rhombohedral potassium hexafluoroantimonate (space group R-3, rhombohedral)
functional: HSE06
cell volume (hexagonal axes): 391.9 Å³
number of atoms in the cell: 24

Ti2MoVSi4 (space group Pmmm)
functional: revTPSS
cell volume (Z = 1): 110.3 Å³